formula & symmetry & theory & excess of the least direct gap over the band gap by DD-r2SCANH [eV] \\
\hline
hafnium tin oxide HfSnO$_4$ & Cmmm & DD-r2SCANH with spin-orbit coupling & 0.00 \\
magnesium zinc oxide MgZn$_2$O$_3$ & Cmc2$_1$ & DD-r2SCANH with spin-orbit coupling & 0.00 \\
Zn$_7$BiO$_3$F$_{13}$ & P2$_1$ & DD-r2SCANH with spin-orbit coupling & 0.20 \\
BiNbO$_4$ (bismuth niobate) & P6$_3$ & DD-r2SCANH with spin-orbit coupling & 0.00 \\
rubidium zinc oxide Rb$_2$Zn$_3$O$_4$ & C2/c & DD-r2SCANH with spin-orbit coupling & 0.00 \\
MoO$_3$ (molybdenum(VI) oxide) & I$\bar{4}$2d & DD-r2SCANH with spin-orbit coupling & 0.49 \\
SrZnO$_2$ (strontium zinc oxide) & Pnma & DD-r2SCANH with spin-orbit coupling & 0.00 \\